According to r2SCAN+U, WO2F in Pc, no. 7 has an energy offset ΔE to the next same-spin valence band of 0.00 eV. According to r2SCAN+rVV10, Ba2PuS6 in P42/nmc has a 5p orbital population per Ba atom (occupied states) of 6.0, a barycentre of the filled part of the Ba 5p band referenced to the valence band edge E_v of -12.33 eV, a 6d orbital population per Pu atom (occupied states) of 2.6, a 5f orbital population per Pu atom (occupied states) of 5.1, a barycentre of the filled part of the Pu 5f band referenced to the valence band edge E_v of -1.35 eV and a 3p orbital population per S atom (occupied states) of 4.6. In the lab, W (Pm-3n) shows a resistivity of 200 μΩ cm (β-W (A15), metastable phase stabilised by small amounts of oxygen). At the PBEsol with spin–orbit coupling level, W in Pm-3n shows a room-temperature resistivity of 28.0 uOhm cm. At the r2SCAN with spin–orbit coupling level, C12H14CdCl4N2 in P21/c, no. 14 shows a spin splitting ΔE_VB of 0.00 meV, a valence-band spin-splitting coefficient α of 0.00 eV Å, a spin-splitting energy ΔE (CB) of 0.00 meV and a spin-splitting parameter α of the conduction band of 0.00 eV Å.